Calculated properties

Formula, Space group, System, Method, Share of the density of states projected onto magnetic ions at the poorer gap edge in dynamical mean-field theory (0 if there is no gap or a wide band sets it) [%]
Y5FeRh4H30, R-3m, "double counting: fixed, bands: pbesol, kelvin: 600", PBEsol+DMFT at 600 K with a fixed double counting, 0.00